| Crystal | Space group | Theory | Result |
|---|---|---|---|
| (NH₄)₂Nd₂(CO₃)(C₂O₄)₃·2H₂O | P1̄ | r2SCAN+rVV10 | electrons per atom (filled shells, C 2p) 1.8; band centre from the valence band top (filled shells, C 2p) -6.25 eV; electrons per atom (filled shells, O 2p) 4.7; band centre from the valence band top (filled shells, O 2p) -3.27 eV |
| In₅CdLa₂ | I4/mmm | DFT (r2SCAN) | electrons per atom (filled shells, In 5s) 1.2; band centre from the Fermi level (filled shells, In 5s) -5.15 eV; electrons per atom (filled shells, In 5p) 1.9; band centre from the Fermi level (filled shells, In 5p) -2.37 eV |
| PuCuFrTe₃ | Cmcm | r2SCAN+rVV10 | electrons per atom (filled shells, Cu 3d) 9.8; band centre from the valence band top (filled shells, Cu 3d) -2.11 eV; electrons per atom (filled shells, Pu 6d) 2.5; electrons per atom (filled shells, Pu 5f) 5.2; band centre from the valence band top (filled shells, Pu 5f) -1.29 eV; electrons per atom (filled shells, Te 5s) 1.7 |
| Cs2Bi2Ga2O7 | P-3m1 | DFT (r2SCAN) | electrons per atom (filled shells, Cs 5p) 5.9; band centre from the valence band top (filled shells, Cs 5p) -6.14 eV; electrons per atom (filled shells, Bi 6s) 1.5; band centre from the valence band top (filled shells, Bi 6s) -7.75 eV; electrons per atom (filled shells, Bi 6p) 1.6; band centre from the valence band top (filled shells, Bi 6p) -2.35 eV |
| Ta₃Ti₃Ge₄ | Amm2 | DFT (r2SCAN) | electrons per atom (filled shells, Ge 4p) 3.0; band centre from the Fermi level (filled shells, Ge 4p) -3.89 eV |
| HfCuTlSe₃ | Cmcm | DFT (r2SCAN) | electrons per atom (filled shells, Se 4p) 4.6; band centre from the valence band top (filled shells, Se 4p) -3.33 eV |
| PdLaSi₃ | P2/m | DFT (r2SCAN) | electrons per atom (filled shells, La 5d) 2.3; band centre from the Fermi level (filled shells, La 5d) -2.60 eV; electrons per atom (filled shells, La 4f) 0.2; band centre from the Fermi level (filled shells, La 4f) -1.96 eV; electrons per atom (filled shells, Pd 4d) 9.2; band centre from the Fermi level (filled shells, Pd 4d) -4.18 eV |
| Ba3Zn2In3 | Cmcm | DFT (r2SCAN) | electrons per atom (filled shells, In 5p) 3.1; band centre from the Fermi level (filled shells, In 5p) -1.57 eV |
| SnAl₄Se₇ | Pmn2₁ | r2SCAN+rVV10 | electrons per atom (filled shells, Al 3p) 1.7; electrons per atom (filled shells, Sn 5s) 1.9; band centre from the valence band top (filled shells, Sn 5s) -5.29 eV; electrons per atom (filled shells, Sn 5p) 1.6; electrons per atom (filled shells, Se 4p) 4.6; band centre from the valence band top (filled shells, Se 4p) -2.33 eV |
| ReO₂F₃ | P2₁/c | r2SCAN+rVV10 | electrons per atom (filled shells, Re 5d) 3.7; band centre from the valence band top (filled shells, Re 5d) -4.46 eV; electrons per atom (filled shells, O 2p) 4.4; band centre from the valence band top (filled shells, O 2p) -1.85 eV; electrons per atom (filled shells, F 2p) 5.5; band centre from the valence band top (filled shells, F 2p) -2.72 eV |
| Al₂FeVHf₂ | Amm2 | DFT (r2SCAN) | electrons per atom (filled shells, Al 3p) 2.5; band centre from the Fermi level (filled shells, Al 3p) -3.21 eV |
| Y5Ga2Bi | I4/mcm | DFT (r2SCAN) | electrons per atom (filled shells, Y 4d) 2.0; band centre from the Fermi level (filled shells, Y 4d) -1.72 eV; electrons per atom (filled shells, Ga 4s) 1.2; band centre from the Fermi level (filled shells, Ga 4s) -6.29 eV; electrons per atom (filled shells, Ga 4p) 2.5; band centre from the Fermi level (filled shells, Ga 4p) -1.65 eV |
| La2Ir5AlB2 | P4/mbm | DFT (r2SCAN) | electrons per atom (filled shells, La 5d) 2.3; band centre from the Fermi level (filled shells, La 5d) -4.05 eV; electrons per atom (filled shells, La 4f) 0.3; band centre from the Fermi level (filled shells, La 4f) -2.87 eV; electrons per atom (filled shells, Ir 5d) 7.9; band centre from the Fermi level (filled shells, Ir 5d) -3.37 eV |
| ZnCuNi₃La | P2/m | DFT (r2SCAN) | electrons per atom (filled shells, Cu 3d) 9.7; band centre from the Fermi level (filled shells, Cu 3d) -3.31 eV; electrons per atom (filled shells, Zn 3d) 9.9; band centre from the Fermi level (filled shells, Zn 3d) -7.49 eV |
| CrAg₃O₄Cl | P4/nmm | DFT (r2SCAN) | electrons per atom (filled shells, Ag 4d) 9.9; band centre from the valence band top (filled shells, Ag 4d) -2.16 eV; electrons per atom (filled shells, Cr 3d) 3.9; band centre from the valence band top (filled shells, Cr 3d) -4.81 eV; electrons per atom (filled shells, Cl 3p) 5.5; band centre from the valence band top (filled shells, Cl 3p) -3.98 eV |
| BaSi₂ | P6/mmm | DFT (r2SCAN) | electrons per atom (filled shells, Ba 5p) 6.0; band centre from the Fermi level (filled shells, Ba 5p) -13.73 eV; electrons per atom (filled shells, Si 3p) 3.3; band centre from the Fermi level (filled shells, Si 3p) -3.68 eV |